Computed values

cubic IrPSe in No. 198 | DFT-r2SCAN | energy above hull: 18 meV/atom | cohesive energy: 5.09 eV/atom | density: 10.13 g/cm³ | formation energy with spin-orbit coupling: -0.729 eV/atom [lab value: density 10.3 g/cm³ (pyrite type, 298 K, ordered, X-ray density)]
monoclinic CsAcZnO3 in No. 11 | DFT-r2SCAN | energy above hull: 51 meV/atom | cohesive energy: 4.69 eV/atom | density: 5.93 g/cm³ | formation energy with spin-orbit coupling: -2.320 eV/atom